First-principles data

When monoclinic Zr<sub>3</sub>Si<sub>3</sub>N<sub>8</sub> (C2) is calculated with DFT (PBEsol), the unit-cell volume is 329.3 Å³, the number of formula units Z is 2 and the volume per atom is 11.76 Å³. When KSrTiBiO6 (F-43m) is calculated with DFT (PBE), the unit-cell volume (40 atoms) is 542.7 Å³. When trigonal ordered In<sub>0.75</sub>Ga<sub>0.25</sub>N (P3m1) is calculated with BLYP, the unit-cell volume is 125.1 Å³ and the number of atoms in the cell is 8. When orthorhombic barium zincate (Pna2<sub>1</sub>) is calculated with r2SCAN+D3(BJ), the unit-cell volume (16 atoms) is 269.6 Å³. When orthorhombic TiNi<sub>2</sub>Ga<sub>2</sub> (Pmmn) is calculated with DFT (r2SCAN), the unit-cell volume is 140.0 Å³ and the number of formula units Z is 2. When cubic aluminum nitride (Fm-3m) is calculated with SCAN, the unit-cell volume (8 atoms) is 65.31 Å³. When orthorhombic GaAlPBi (Pmm2) is calculated with SevenNet-0 (machine-learned potential) (remark: doubtful: it relaxed to a cell whose proportions differ from the given one's by over 8%), the unit-cell volume (Z = 1) is 106.4 Å³. We ran PET-OMat-S (machine-learned potential) on Ba4Sr4Ca5 (I4/m) and found that its unit-cell volume (26 atoms) is 1368 Å³.